Q: What does r2SCAN meta-GGA give for PdNi$_{8}$ (I4/mmm)?
A: The min. optical phonon freq. at Γ (imag. as negative) is 152.5 cm⁻¹.

Q: What does r2SCAN meta-GGA give for Pa$_{2}$O$_{4}$F (R$\bar{3}$m)?
A: The Pa-6d N(E$_{F}$) per eV per Pa atom is 0.044, the Pa-5f N(E$_{F}$) per eV per Pa atom is 1.27, the O-2p N(E$_{F}$) per eV per O atom is 0.017 and the F-2p N(E$_{F}$) per eV per F atom is 0.009.

Q: What does HSE06 hybrid DFT give for V$_{\mathrm{Si}}$–Hf$_{\mathrm{Si}}$ in alpha-quartz SiO$_{2}$ (P3$_{2}$21) (remark: a lower state of Hf_Si–v_Si(+1) may be missing; Hf_Si–v_Si can rearrange into a lower defect)?
A: The binding energy (positive = bound) for (Hf$_{\mathrm{Si}}$–V$_{\mathrm{Si}}$)$^{1+}$ from Hf$_{\mathrm{Si}}^{0}$ + V$_{\mathrm{Si}}^{0}$ + h⁺ is 3.40 eV.

Task: estimate the r2SCAN+rVV10 result for Bi2CuTiS5 (Cmc21).
Answer: magnitude of the Ti spin magnetic moment with spin-orbit coupling 0.08 Bohr magnetons and total spin mag. moment incl. SO coupling 0.11 μB per formula unit

Task: estimate the r2SCAN meta-GGA result for Sc2SnSb (Cmcm).
Answer: bulk modulus B$_{0}$ 71 GPa

Q: What does optB88-vdW give for MoSiO$_{2}$ (P3m1) (under an applied pressure of 4 GPa)?
A: The density of electronic states g(E) within roughly 0.2 eV on either side of the Fermi level is 0.303 states/eV per atom and the average electron speed at the Fermi level is 5.756 10⁵ m/s.

Q: What does r2SCAN+U+rVV10 shifted to the HSE06 gap give for C$_{6}$H$_{12}$CaMnO$_{12}$ (C2/c)?
A: The refractive index for 589 nm light polarised parallel to the a-axis is 1.51, the refractive index along the b axis at 589 nm is 1.62 and the RI (λ = 589 nm, ⊥ ab plane) is 1.68.

Task: estimate the r2SCAN meta-GGA result for Ca$_{2}$NiPdZn (Imm2).
Answer: spectral width of the hyperbolic regime 0.00 eV and mean imaginary dielectric constant ε₂ due to interband transitions at wavelengths of 800 to 2500 nm 25

Task: estimate the r2SCAN meta-GGA result for ordered Hf$_{0.25}$Zr$_{0.75}$C (Pm$\bar{3}$m).
Answer: scattering efficiency of the strongest Raman line 0 ×10⁻⁹ per cm per sr and Raman scattering efficiency integrated over the whole spectrum 0 ×10⁻⁹ per cm per sr

Q: What does r2SCAN+rVV10 give for Li$_{2}$BaGeSe$_{3}$S (Cm)?
A: The shortest Ge–S bond length is 2.22 Å, the shortest Ge–Se bond length is 2.35 Å, the shortest Li–S bond length is 2.52 Å and the shortest Ba–S bond length is 3.24 Å.

Q: What does SCAN+rVV10 give for L12 Fe$_{3}$Ge (collinear up-up-down state)?
A: The magnetic moment is 0.8 μB/atom.
As measured, Fe3Ge (cubic, Pm-3m) has a saturation moment per atom of 1.65 μB.

Q: What does HSEsol give for Sr2CaAlO4F (Ima2)?
A: The magnetic moment is 0.0 μB/atom.

Task: estimate the r2SCAN meta-GGA result for CdO (Fm$\bar{3}$m) (-2.25% equibiaxial strain in (110), other strain components zero).
Answer: nearest-neighbor distance averaged over all atoms 2.300 Å, shortest center-to-vertex distance in the O coordination polyhedron 2.300 Å and maximum first-shell bond length around oxygen 2.327 Å

Task: estimate the PET-MAD-S 1.6+D3(BJ) (machine-learned potential) result for LaFBrI (R3m).
Answer: bulk modulus B$_{0}$ 27 GPa

Task: estimate the r2SCAN+rVV10 result for AgIn$_{2}$Te$_{4}$ (I$\bar{4}$).
Answer: L* (CIELAB colour) 62, redness (a*) -6, CIELAB yellow-blue coordinate b* -1 and CIELAB chroma 6

Task: estimate the r2SCAN meta-GGA result for Hf3Al2 (P42/mnm).
Answer: volume per atom 20 Å³ per atom